* Ag8OF6 (R-3): DFT-r2SCAN 450 nm reflectance 16 %, 550 nm reflectance 18 %, 633 nm reflectance 20 %, 650 nm reflectance 20 %
* Y6Cu2Ag (Immm), neutral vacancy on the copper sublattice (V_{Cu}): r²SCAN+rVV10 total magnetic moment change ΔM upon vacancy formation 0.12 μB
* La7Co2Ga2 (Cmmm): DFT-r2SCAN E_f -0.19 eV per atom
* NdAsO4 (neodymium arsenate) (I4_1/a): DFT-r2SCAN (remark: 4f levels left out) E above hull 0.0 meV/atom, D_calc 6.16 g/cc
* Ca3Zn3Te2O12 (Ia-3d): DFT-HSE06 total magnetic moment per atom 0.00 μ_B/atom
* PtTiO4 (P-31m), spin-paired calculation: r²SCAN+U E_f -1.92 eV per atom
* CoGeIrO6 (P-31c), 193Ir Mössbauer spectrum: DFT-r2SCAN isomer shift at Ir nuclei with respect to a metallic Ir absorber 0.57 mm/s
* Be(OH)2 (beryllium hydroxide) (P2_12_12_1), n-type carriers: r²SCAN with spin–orbit coupling 600 K Seebeck coefficient when doped to 1e+18 carriers per cubic centimeter -503 uV/K, 600 K Seebeck coefficient when doped to 1e+19 carriers per cubic centimeter -307 uV/K, 600 K Seebeck coefficient when doped to 1e+20 carriers per cubic centimeter -131 uV/K
* AgCu2PSe4 (I-42m): DFT-r2SCAN harmonic mean of the directional hole effective masses 0.209 m_0
* Sc3Ru2Si3 (Cmcm): DFT-r2SCAN electric field gradient Vzz at Ru -4.77 ×10²¹ V/m², ruthenium electric field gradient (EFG) asymmetry parameter 0.52, magnitude of the Ru quadrupole coupling constant 53.0 MHz, highest zero-field quadrupole resonance frequency of the Ru nuclei 15.2 MHz
* C14H14N2O (P-1): r²SCAN+rVV10 n-type DOS effective mass 7.6 m_0, conduction band effective density of states Nc at 300 K 5.2e+20 cm⁻³, energy separation between the two lowest conduction bands 0.23 eV, hole effective mass 2.9 m_0, effective hole mass for density of states calculations 3.8 m_0, effective density of states at the valence band edge at 300 K 1.8e+20 cm⁻³
* Hf2Ta3NbW2Si4 (Pm): DFT-PBEsol electronic density of states near the Fermi level (within about 0.4 eV) 0.622 states/eV per atom, modulus of rigidity (Hill average) 111.7 GPa, Hill-averaged Young's modulus 285.5 GPa, max. Γ phonon freq. (computed cell) 432.3 cm^-1, mixing enthalpy with respect to Fmm2 HfTa2WSi2 and Fmm2 HfNb2WSi2 -0.711 meV/atom, Poisson's ratio from the Hill-averaged bulk and shear moduli 0.279
* WMoSe4 (P-6m2): r²SCAN with spin–orbit coupling (remark: The undoped crystal's own electrons and holes change the coefficient by 10 μV/K or more up to 10¹⁸ per cm³ at 900 K, and the second set's often at heavier doping and lower temperature too. Those values hang on the gap, and on giving electrons and holes the same relaxation time. r2SCAN usually makes a gap too narrow. HSE06 gives these bands a gap of 1.30 eV) number density of carriers of each sign without doping at 600 K 9.2e+15 cm⁻³, number density of carriers of each sign without doping at 900 K 4.7e+17 cm⁻³
* C11H10N4O3 (P-1): r²SCAN+rVV10 shifted to the HSE06 gap index of refraction at 589 nm for light polarized 55° from the c-axis 1.48, index of refraction at 589 nm along a principal axis tilted 31° from a 1.93, index of refraction at 589 nm for light polarized 36° from the c-axis 1.95
* SrCaOTe (P4/nmm): DFT-r2SCAN rigidity modulus 21.9 GPa, modulus of elasticity 57.5 GPa, lateral contraction ratio ν 0.31, D_calc 4.50 g/cc, modulus of hydrostatic compression 49.8 GPa, universal anisotropic index 8.4
* HfPdAgAl (F-43m): DFT-r2SCAN average interband ε₂ between 800 and 2500 nm 26
* Sn7Ge3PbSi (P3m1), P = 4.5 GPa: DFT-r2SCAN electronic density of states near the Fermi level (within about 0.4 eV) 0.057 states/eV per atom
* CaTi2O4(021) on top of Ba2SnO4(001), coincidence cell 2: r²SCAN+rVV10 (remark: this method failed a lab check: work of separation) W_sep 1.71 J m⁻²
* BaSn3O4 (P-62c): TASK harmonic mean of the directional hole effective masses 0.888 m_0
* SrAuScS3 (P21/m): DFT-r2SCAN electric field gradient Vzz at Sr -3.62 ×10²¹ V/m², strontium electric field gradient (EFG) asymmetry parameter 0.34, magnitude of the Sr quadrupole coupling constant 26.7 MHz, highest zero-field quadrupole resonance frequency of the Sr nuclei 4.41 MHz, electric field gradient Vzz at Sc -1.26 ×10²¹ V/m², scandium electric field gradient (EFG) asymmetry parameter 0.91
* ScPd6Si2 (P-62m): r²SCAN-L E_f -0.54 eV per atom
* TlErP2Se6 (P21), at 600 K: r²SCAN+rVV10 median mean free path of heat-carrying phonons 19 nm, median vg of heat-carrying phonons 1.5 km s⁻¹, median τ of heat-carrying phonons 9.8 ps
* delta-hafnium nitride, 600 K: DFT-r2SCAN cubic anharmonic force as a percentage of the harmonic force at classical thermal displacements 19, percentage contribution of four-phonon processes to the scattering of heat-carrying phonons 55, coherences' conductivity κC as a percentage of total lattice thermal conductivity 0.00
* BiIn2Te4 (P4/nnc), (110) surface, terminated by a half-occupied layer of Bi, with Te beneath, from the bulk band edges: DFT-HSE06 E_vac − E_CBM 3.66 eV
* AlBP2 (R3m): DFT-PBEsol lowest q = 0 optical phonon frequency ν_opt (minus sign if imaginary) 129.8 cm^-1, orientationally averaged electronic relative permittivity εr,∞ 9.943, polarization-averaged long-wavelength refractive index 3.153
* ZnNi2F6 (P4_2/mnm): DFT-HSE06 optical dielectric constant 2.40, refractive index (RI) 1.55, birefringence Δn 0.035, reflectivity below the band gap 0.046, electronic polarizability 7.70 Å³ per formula unit
* Co2FeAl(110) on top of SrSnO3(001), coincidence cell 2: r²SCAN+rVV10 (remark: this method failed a lab check: work of separation) W_sep 2.32 J m⁻²
* Ga16W2O24Se3S (Pm): HSE06 with spin-orbit coupling bandgap calculated using HSE06 with SOC 1.75 eV, spin splitting at the top of the valence band with the HSE06 hybrid functional 517 meV, spin splitting at the bottom of the conduction band with the HSE06 hybrid functional 197 meV, HSE06 VBM valley splitting 517 meV, HSE06 lowest direct band gap minus fundamental band gap, both including spin–orbit coupling 0.02 eV
* PaAs(100) on top of Ni(100): r²SCAN+rVV10 W_sep 3.42 J m⁻², minimum interfacial distance 2.35 Å, Φ(PaAs) − Φ(Ni) -1.51 eV
* a-TaGeOx (Ta:Ge = 78:22): r²SCAN+rVV10 (remark: a learned potential made the glass) material density 6.835 g/cc, modulus of elasticity 90.189 GPa, mean cation coordination number 5.345, mean bond length 1.920 Å, per-atom formation energy -2.768 eV per atom
* Ga2AlSb3 (I-4m2), Si on Al's site: r²SCAN+rVV10 with HSE06 band edges (0/+1) CTL above the VBM 1.07 eV, (0/+1) CTL below the CBM 0.11 eV
* BaCuAsS4 (I-4): r²SCAN+rVV10 shifted to the HSE06 gap refractive index at 589 nm (E ⊥ c) 2.98, nc(589 nm) 2.89